## Ni4 Pd1 Pt3 [P4/mmm, no. 123]
r2SCAN meta-GGA results
energy above hull: 74 meV/atom
cohesive energy: 5.00 eV/atom
states at Fermi level: 0.89 per eV per atom
unenhanced Sommerfeld coefficient: 16.88 mJ/(mol K²)
density: 14.67 g/cm³
formation energy with spin-orbit coupling: -0.026 eV/atom

## Ba4 P5 Pt5 [Cmcm, no. 63]
r2SCAN meta-GGA results
energy above hull: 123 meV/atom
cohesive energy: 4.88 eV/atom
states at Fermi level: 0.36 per eV per atom
unenhanced Sommerfeld coefficient: 11.8 mJ/(mol K²)
density: 9.00 g/cm³
formation energy with spin-orbit coupling: -1.033 eV/atom

## VNi3 [P63/mmc], on the lattice of VCu3
PBEsol+DMFT results
electronic heat capacity coefficient γ: 20.168 mJ/(mol K²)

## As2 Th1 [P4/nmm, no. 129]
r2SCAN meta-GGA results
energy above hull: 14 meV/atom
cohesive energy: 5.10 eV/atom
states at Fermi level: 0.30 per eV per atom
unenhanced Sommerfeld coefficient: 2.10 mJ/(mol K²)
density: 8.73 g/cm³
formation energy with spin-orbit coupling: -1.210 eV/atom

## Hf2TiN3 [I4/mmm]
r2SCAN meta-GGA results
energy above hull: 31 meV/atom
cohesive energy: 7.19 eV/atom
states at Fermi level: 0.34 per eV per atom
unenhanced Sommerfeld coefficient: 4.86 mJ/(mol K²)
density: 11.21 g/cm³
formation energy with spin-orbit coupling: -1.892 eV/atom

## As2Te2S [R-3m]
r²SCAN+rVV10 results
vibrational entropy (50 K): 36.0 J/(mol K)
vibrational entropy (100 K): 89.0 J/(mol K)
vibrational entropy (200 K): 163.0 J/(mol K)
vibrational entropy (298 K): 210.5 J/(mol K)
vibrational entropy (600 K): 296.0 J/(mol K)
vibrational entropy (1000 K): 359.5 J/(mol K)

## Ag2 Mg1 Mn1 O4 [P2/m, no. 10]
r²SCAN+U results
isochoric heat capacity (50 K): 28.0 J/(mol K)
isochoric heat capacity (100 K): 62.4 J/(mol K)
isochoric heat capacity (200 K): 120.0 J/(mol K)
isochoric heat capacity (298 K): 153.6 J/(mol K)
isochoric heat capacity (600 K): 185.6 J/(mol K)
isochoric heat capacity (1000 K): 194.4 J/(mol K)

## chalcopyrite MgSiAs2 [I-42d]
r2SCAN meta-GGA results
vibrational entropy (50 K): 11.2 J/(mol K)
vibrational entropy (100 K): 35.2 J/(mol K)
vibrational entropy (200 K): 79.6 J/(mol K)
vibrational entropy (298 K): 112.8 J/(mol K)
vibrational entropy (600 K): 178.4 J/(mol K)
vibrational entropy (1000 K): 228.4 J/(mol K)